DFT (PBEsol) run on intermetallic Cu3Ga in Pmmm finished: volume of the unit cell (4 atoms) = 49.07 Å³
PET-MAD-S 1.6 (machine-learned potential) run on indium telluride (In3Te2) in R-3m finished: conventional cell volume (hexagonal axes, Z = 3) = 460.4 Å³
r²SCAN+rVV10 run on Ba5Mo3S11 in Aem2 finished: cell volume = 3943 Å³, number of formula units Z = 8, volume per atom = 25.94 Å³
optB88-vdW run on intermetallic Au2NiIn in I4/mmm finished: conventional cell volume (8 atoms) = 135.8 Å³
DFT (PBEsol) run on SrZrO3 in Amm2 finished: conventional cell volume = 143.4 Å³, number of formula units Z = 2
HSE06 hybrid DFT run on Li3AsSe4 in P-43m finished: cell volume V (Z = 1) = 191.4 Å³
DFT (PBEsol) run on chromium sulfide (CrS2) in Pa-3 finished: unit cell volume (12 atoms) = 178.1 Å³, volume per atom = 14.84 Å³
vdW-DF-C09 run on ordered Zr0.5Ti0.5C in Pmmn finished: unit-cell volume = 91.59 Å³, number of atoms in the cell = 8, volume per atom = 11.45 Å³